| Compound | Space group | Method | Result |
|---|---|---|---|
| orthorhombic Mg$_{2}$GaO$_{2}$(BO$_{3}$) | Pbam | r2SCAN | c$_{v}$ at 298 K 0.710 J g⁻¹ K⁻¹ |
| monoclinic LaBeThN$_{3}$ | P2$_{1}$/m | r2SCAN | m*$_{DOS}$ (electrons) 0.66 m_e; effective conduction band density of states (300 K) 1.3e+19 cm^-3; energy separation between the two lowest conduction bands 1.01 eV; effective mass of holes 0.94 m_e; DOS effective mass m*$_{DOS}$ (holes) 2.2 m_e; effective DOS N$_{v}$ (T = 300 K) 8.2e+19 cm^-3 |